First-principles data

Crystal, Symmetry, Case, Method, Result
La2RhAu, Amm2, -, DFT-r2SCAN, shear modulus G 20.9 GPa; elastic modulus 57.1 GPa; lateral contraction ratio ν 0.37; density 9.32 g/cm^3; bulk modulus 71.6 GPa; universal elastic anisotropy index 0.52
beta-TeO3, -, "biaxial ε∥ = -1.5%, (11-20) plane", DFT-r2SCAN, low-frequency dielectric constant 12.4
rhombohedral CuRhNiSr, R3m, -, DFT-r2SCAN, intraband plasma frequency 3.10 eV; √⟨v_F²⟩ 3.54 ×10⁵ m/s; resistivity–mean free path product (ρλ) 19.0 ×10⁻¹⁶ Ω m²; minimum unscreened plasma frequency 2.12 eV; maximum Drude plasma frequency 3.49 eV; product of resistivity and electron mean free path along the most favourable axis 13.9 ×10⁻¹⁶ Ω m²
orthorhombic GaAlMgSe4, P222, 3/3 superlattice, PET-OMAD-S (machine-learned potential), formation energy per atom -0.84 eV/atom